Compound	Symmetry	Theory	Result
CaLaGa3OS6	P21	DFT-r2SCAN	modulus of the lanthanum nuclear quadrupole coupling e²Qq/h 40.8 MHz; position of the highest-frequency peak in the lanthanum NQR spectrum 7.90 MHz; Vzz at the O nucleus -5.06 ×10²¹ V/m²; EFG asymmetry (O) 0.91; modulus of the oxygen nuclear quadrupole coupling e²Qq/h 3.13 MHz; position of the highest-frequency peak in the oxygen NQR spectrum 0.841 MHz
Mn(BH4)2	I41/acd	DFT-r2SCAN	modulus of the boron nuclear quadrupole coupling e²Qq/h 0.398 MHz; position of the highest-frequency peak in the boron NQR spectrum 0.199 MHz
W4MoCr	P4/mmm	DFT-r2SCAN	modulus of the chromium nuclear quadrupole coupling e²Qq/h 3.89 MHz; position of the highest-frequency peak in the chromium NQR spectrum 1.95 MHz
Nb2Mn3Ir	P63/mmc	DFT-r2SCAN	modulus of the manganese nuclear quadrupole coupling e²Qq/h 21.2 MHz; position of the highest-frequency peak in the manganese NQR spectrum 6.33 MHz
GdCuOTe	P4/nmm	DFT-r2SCAN	modulus of the copper nuclear quadrupole coupling e²Qq/h 3.43 MHz; position of the highest-frequency peak in the copper NQR spectrum 1.71 MHz; Vzz at the O nucleus 0.34 ×10²¹ V/m²; EFG asymmetry (O) 0.00; modulus of the oxygen nuclear quadrupole coupling e²Qq/h 0.208 MHz; position of the highest-frequency peak in the oxygen NQR spectrum 0.062 MHz
Ba3EuI8	I4/mmm	r²SCAN+rVV10	modulus of the iodine nuclear quadrupole coupling e²Qq/h 56.3 MHz; position of the highest-frequency peak in the iodine NQR spectrum 16.8 MHz
Ti2VZnN	P4/mmm	DFT-r2SCAN	modulus of the vanadium nuclear quadrupole coupling e²Qq/h 12.9 MHz; position of the highest-frequency peak in the vanadium NQR spectrum 2.76 MHz; Vzz at the Zn nucleus -0.04 ×10²¹ V/m²; EFG asymmetry (Zn) 0.00; modulus of the zinc nuclear quadrupole coupling e²Qq/h 0.130 MHz; position of the highest-frequency peak in the zinc NQR spectrum 0.039 MHz
SrPdPtSn	R3m	DFT-r2SCAN	modulus of the palladium nuclear quadrupole coupling e²Qq/h 146 MHz; position of the highest-frequency peak in the palladium NQR spectrum 43.9 MHz; Vzz at the Sn nucleus 19.8 ×10²¹ V/m²; EFG asymmetry (Sn) 0.00